Calculations on CsNa2Hg2F7 (cesium sodium mercury fluoride) [I4/mmm, tetragonal] with r²SCAN yield an electron effective mass of 0.48 m_0.

Calculations on zinc orthosilicate [I-42d, tetragonal] with r²SCAN yield an electron effective mass of 0.36 m_0.